{"compound": "triclinic Co(AsF₆)₂ (cobalt(II) hexafluoroarsenate)", "space_group": "P1̄, no. 2", "method": "r²SCAN+U+rVV10 shifted to the HSE06 gap", "long-wavelength limit of the optical refractive index n∞": 1.49, "high-frequency dielectric constant ε∞": 2.22, "real part of the complex refractive index at 589 nm": 1.50, "birefringence Δn at long wavelengths": 0.003, "Δn at 589 nm": 0.003, "Abbe number Vd": 76}
{"compound": "Mg2Zr7", "space_group": "P-31m", "method": "DFT-r2SCAN", "largest local spin moment inside an integration sphere [μ_B]": 0.95}
{"compound": "cubic intermetallic La₄RhGa₁₂", "space_group": "Im3̄m, no. 229", "method": "DFT-r2SCAN", "absorptive part of the interband relative permittivity at 3 eV": 13, "absorptive part of the interband relative permittivity at 5 eV": 8.8}
{"compound": "monoclinic intermetallic Pt₇Ag₄", "space_group": "C2/m, no. 12", "method": "OFR2", "remark": "doubtful: it includes the strain energy of another functional's geometry", "formation energy per atom [eV per atom]": -0.02}
{"compound": "cubic intermetallic MgAgIn", "space_group": "F4̄3m, no. 216", "method": "DFT-PBEsol", "elastic tensor component C44 [GPa]": 18.22, "Poisson's ratio (Hill)": 0.368, "polycrystalline longitudinal sound velocity [km/s]": 3.668, "polycrystalline transverse sound velocity [km/s]": 1.676, "θD from the mean sound velocity [K]": 199.4}
{"compound": "Sb4SSe3Te2", "space_group": "R3m", "method": "HSE06+D3", "cell length a [Å]": 4.067, "unit cell dimension c [Å]": 59.10, "D_calc [g cm⁻³]": 5.952, "mean NN distance [Å]": 2.846, "shortest Se–X distance (X in the first shell) [Å]": 2.784, "longest center-to-vertex distance in the Se coordination polyhedron [Å]": 2.990}
{"compound": "rhombohedral intermetallic SrAg₈In₃", "space_group": "R3m, no. 160", "method": "DFT-r2SCAN", "absorptive part of the interband relative permittivity at 0.5 eV": 132, "absorptive part of the interband relative permittivity at 0.75 eV": 62, "absorptive part of the interband relative permittivity at 1 eV": 31, "absorptive part of the interband relative permittivity at 1.25 eV": 27, "absorptive part of the interband relative permittivity at 1.5 eV": 26, "absorptive part of the interband relative permittivity at 2 eV": 16}
{"compound": "eta-carbide-type Cu₃Ti₃O", "system": "dilute solid solution of aluminum", "method": "DFT-r2SCAN", "remark": "it replaces Cu", "solution energy at the solubility limit [eV]": -0.17, "volume change ΔV [Å³ per solute atom]": 2.6}
{"compound": "Mg2ScPd2", "space_group": "P-3m1", "system": "(11-20) surface, 9.0 Å film", "method": "rev-vdW-DF2", "WF [eV]": 3.70}
{"compound": "trigonal CdRbSbI₆", "space_group": "P312, no. 149", "method": "r²SCAN+rVV10", "E_hull [meV atom⁻¹]": 52, "cohesive energy (E_coh) [eV per atom]": 2.27, "D_calc [g cm⁻³]": 4.47, "heat of formation with spin-orbit effects included [eV per atom]": -0.730}
{"compound": "amorphous Si77Zr12Ba11 oxynitride with 47% N", "method": "r²SCAN with HSE06's shift", "remark": "a learned potential made the glass", "theoretical Tauc bandgap Eg [eV]": 3.794, "RI at 633 nm": 1.860}
{"compound": "Ba2Pt3InSn4", "space_group": "P-4m2", "method": "DFT-r2SCAN", "Ba 5d PDOS at EF (states/eV/Ba atom)": 0.41, "Pt 5d PDOS at EF (states/eV/Pt atom)": 0.24, "In 5s PDOS at EF (states/eV/In atom)": 0.069, "In 5p PDOS at EF (states/eV/In atom)": 0.21, "Sn 5s PDOS at EF (states/eV/Sn atom)": 0.047, "Sn 5p PDOS at EF (states/eV/Sn atom)": 0.41}
{"compound": "cubic bismuth iron oxide (Bi₂Fe₂O₇)", "space_group": "Fd3̄m, no. 227", "method": "DFT-HSE06", "theoretical energy gap [eV]": 0.00}
{"compound": "CaAgBi", "space_group": "P63/mmc", "system": "holes", "method": "r²SCAN + spin-orbit coupling", "remark": "The undoped crystal's own electrons and holes change the coefficient by 10 μV/K or more up to 10²⁰ per cm³ at 300 K, up to 10²⁰ at 600 K and up to 10²⁰ at 900 K, and the second set's often at heavier doping and lower temperature too. Those values, of which some even have their sign reversed, hang on the overlap, and on giving electrons and holes the same relaxation time. r2SCAN can close a real gap. HSE06 gives these bands no gap", "Seebeck coefficient S at T = 300 K and doping concentration 1e+18 cm⁻³ [uV/K]": -39, "Seebeck coefficient S at T = 300 K and doping concentration 1e+19 cm⁻³ [uV/K]": -39, "Seebeck coefficient S at T = 300 K and doping concentration 1e+20 cm⁻³ [uV/K]": -34, "Seebeck coefficient S at T = 300 K and doping concentration 1e+21 cm⁻³ [uV/K]": 14}
{"compound": "trigonal YGeTaO₆", "space_group": "P312, no. 149", "method": "N12", "elastic tensor component C33 [GPa]": 202.1, "elastic tensor component C44 [GPa]": 80.52, "median optical transition energy [eV]": 8.703, "Poisson's ratio (Hill)": 0.298, "polycrystalline longitudinal sound velocity [km/s]": 6.352, "polycrystalline transverse sound velocity [km/s]": 3.408}
{"compound": "trigonal GePb₁₀C", "space_group": "P3m1, no. 156", "method": "BEEF-vdW", "DOS within ~0.4 eV of EF [states/eV per atom]": 0.454}
{"compound": "tetragonal Y₂CaGeC", "space_group": "P4/mmm, no. 123", "method": "DFT-r2SCAN", "DOS at EF [per eV per atom]": 0.074}
{"compound": "triclinic C₁₃H₁₃FN₂OS", "space_group": "P1̄, no. 2", "method": "DFT-HSE06", "theoretical energy gap [eV]": 3.53}
{"compound": "triclinic Fe₃Si₄O₁₂", "space_group": "P1̄, no. 2", "method": "HSE06+D3", "B (HSE06) [GPa]": 86, "shear modulus (HSE06) [GPa]": 36, "elastic modulus E at the HSE06 level [GPa]": 94}
{"compound": "tetragonal intermetallic FeIr₃Al₂", "space_group": "P4/mmm, no. 123", "method": "DFT-r2SCAN", "plasma frequency [eV]": 4.34, "rms band velocity at the Fermi level [×10⁵ m/s]": 6.63, "bulk resistivity × electron mean free path [×10⁻¹⁶ Ω m²]": 20.7, "lowest Drude plasma frequency [eV]": 3.03, "ωp,max [eV]": 4.87, "ρ0λ along the best axis [×10⁻¹⁶ Ω m²]": 15.9}
{"compound": "rhombohedral cesium lithium strontium iodide (CsLiSr₂I₆)", "space_group": "R3, no. 146", "method": "r²SCAN+rVV10", "avg. Bader charge (Cs) [e]": 0.83, "avg. Bader charge (Li) [e]": 0.92, "avg. Bader charge (Sr) [e]": 1.55, "avg. Bader charge (I) [e]": -0.81}
{"compound": "monoclinic copper indium gallium selenide (Cu₃In₂GaSe₆)", "space_group": "C2, no. 5", "system": "indium vacancy, Wyckoff site 2a, x = 0, y = 0.5, z = 0", "method": "r²SCAN with HSE06 band edges", "remark": "further charges may be stable", "number of unpaired electrons per defect of charge +1": 0.00, "number of unpaired electrons per defect of charge -2": 1, "number of unpaired electrons per defect of charge -3": 0.00}
{"compound": "DyCl₃(001) grown on hexagonal MoTe₂(0001)", "method": "r²SCAN+rVV10", "work of separation [J/m^2]": 0.180, "shortest interatomic distance across the interface [Å]": 3.57, "dipole-induced potential shift at the interface [eV]": -0.0975}
{"compound": "monoclinic Mg₄GeSe₃S₂", "space_group": "Cm, no. 8", "method": "EV93", "⟨ε∞⟩": 10.57, "static refractive index n(0) averaged over directions": 3.251}